Computed values

ThGeH (P-6m2, hexagonal)
functional: PBE
density: 8.66 g/cm³
energy above competing phases: 123 meV/atom
cohesive energy: 4.58 eV/atom
states at Fermi level: 0.87 per eV per atom

niobium platinum boride Nb3PtB4 (Pmmm, orthorhombic), non-spin-polarized
functional: PBE
density: 9.59 g/cm³
cohesive energy: 7.16 eV/atom
states at Fermi level: 0.45 per eV per atom

KB2F7 (P2_1/c, monoclinic)
functional: r2SCAN
density: 2.13 g/cm³
energy above competing phases: 10 meV/atom
cohesive energy: 5.08 eV/atom

V4O7 (P21/c)
functional: r²SCAN+U
density: 4.42 g/cm³
energy above competing phases: 91 meV/atom
states at Fermi level: 0.22 per eV per atom

Zr3Cd intermetallic (P4/mmm, tetragonal)
functional: r²SCAN+rVV10
density: 7.18 g/cm³
cohesive energy: 4.90 eV/atom
states at Fermi level: 0.899 per eV per atom

Mg2Ru2Sn intermetallic (I4/mmm, tetragonal)
functional: r2SCAN
density: 7.39 g/cm³
cohesive energy: 3.94 eV/atom
states at Fermi level: 0.924 per eV per atom

scandium manganese germanide ScMn6Ge6 (P6/mmm, hexagonal)
functional: r2SCAN
density: 7.32 g/cm³
cohesive energy: 3.88 eV/atom
states at Fermi level: 0.232 per eV per atom

lead manganite (PbMnO3) (P6_3/mmc, hexagonal)
functional: PBE
density: 8.42 g/cm³
energy above competing phases: 11 meV/atom
cohesive energy: 4.68 eV/atom

NaBH4 (P63mc)
functional: PBE
density: 1.01 g/cm³
energy above competing phases: 9 meV/atom
cohesive energy: 3.05 eV/atom
experimental value: NaBH4 (Fm-3m): density = 1.07 g/cm³

GeNCl (Pca2_1, orthorhombic)
functional: rev-vdW-DF2
density: 3.40 g/cm³
energy above competing phases: 8 meV/atom

potassium sodium palladium hydride K2Na2PdH4 (I4mm, tetragonal)
functional: r²SCAN+rVV10
density: 2.46 g/cm³
energy above competing phases: 40 meV/atom
cohesive energy: 2.26 eV/atom

CoSiTe3 (R-3, rhombohedral)
functional: r²SCAN+rVV10
density: 6.15 g/cm³
energy above competing phases: 86 meV/atom
cohesive energy: 3.58 eV/atom

MAX-phase Hf2SnN
functional: PBE
density: 12.04 g/cm³
energy above competing phases: 23 meV/atom
cohesive energy: 6.30 eV/atom
states at Fermi level: 0.40 per eV per atom

lithium actinium iodide Li3AcI6 (C2, monoclinic)
functional: r²SCAN+rVV10
density: 4.72 g/cm³
energy above competing phases: 54 meV/atom
cohesive energy: 3.25 eV/atom

Mg5Al2Po3Se5 (Cm, monoclinic)
functional: r²SCAN+rVV10
density: 4.44 g/cm³
cohesive energy: 3.47 eV/atom

ZnPaSbO6 (P312, trigonal)
functional: r2SCAN
density: 7.60 g/cm³
energy above competing phases: 24 meV/atom
cohesive energy: 5.51 eV/atom

LaPaN2Se (Cm, monoclinic)
functional: r²SCAN+rVV10
density: 8.16 g/cm³
energy above competing phases: 36 meV/atom
cohesive energy: 6.75 eV/atom

sodium tin oxide Na2Sn3O7 (C2/m, monoclinic)
functional: r²SCAN+rVV10
density: 5.10 g/cm³
energy above competing phases: 108 meV/atom
cohesive energy: 4.58 eV/atom

indium titanium chloride InTi2Cl6 (C2/m, monoclinic)
functional: r²SCAN+U+rVV10
density: 2.85 g/cm³
energy above competing phases: 23 meV/atom

Na2C2O4(CO3) (P-1, triclinic)
functional: PBEsol
density: 1.78 g/cm³

scheelite-type hafnium germanate
functional: PBE
density: 8.20 g/cm³
energy above competing phases: -8 meV/atom
cohesive energy: 6.31 eV/atom

technetium beryllium carbide TcBe4C3 (R-3m, rhombohedral)
functional: r2SCAN
density: 4.63 g/cm³
cohesive energy: 5.57 eV/atom
states at Fermi level: 0.151 per eV per atom

lithium manganese hydride LiMnH3 (R3c, rhombohedral)
functional: r2SCAN
density: 2.46 g/cm³
energy above competing phases: 50 meV/atom
cohesive energy: 2.54 eV/atom

protactinium platinum germanide PaPt3Ge (P4/nmm, tetragonal)
functional: r2SCAN
density: 15.93 g/cm³
energy above competing phases: 83 meV/atom
cohesive energy: 6.28 eV/atom
states at Fermi level: 0.73 per eV per atom

NaMg2Pd2Pt intermetallic (P-3m1, trigonal)
functional: r2SCAN
density: 8.29 g/cm³
energy above competing phases: 89 meV/atom
cohesive energy: 3.58 eV/atom
states at Fermi level: 0.21 per eV per atom

YBe2 intermetallic (P6/mmm, hexagonal)
functional: r2SCAN
density: 3.51 g/cm³
energy above competing phases: 184 meV/atom
cohesive energy: 3.86 eV/atom
states at Fermi level: 0.81 per eV per atom

BiCl (C2/m)
functional: r2SCAN
density: 6.11 g/cm³
energy above competing phases: 25 meV/atom
cohesive energy: 2.53 eV/atom

K6VSbTe3 (P63mc)
functional: r2SCAN
density: 2.97 g/cm³
cohesive energy: 2.70 eV/atom

manganous fluoride (MnF2) (Pa-3, cubic)
functional: r²SCAN+U
density: 4.28 g/cm³
energy above competing phases: 9 meV/atom
experimental value: MnF2 (tetragonal, P42/mnm): density = 3980 kg/m³ (298 K)

LaCo2Ge2 (I4/mmm)
functional: PBEsol
density: 8.07 g/cm³
states at Fermi level: 0.75 per eV per atom

barium platinum oxide BaPt2O4 (P-1, triclinic)
functional: r2SCAN
density: 9.75 g/cm³
cohesive energy: 4.96 eV/atom
states at Fermi level: 0.318 per eV per atom

strontium hafnium fluoride SrHfF6 (R-3m, rhombohedral)
functional: r²SCAN+rVV10
density: 5.71 g/cm³
energy above competing phases: 87 meV/atom
cohesive energy: 5.88 eV/atom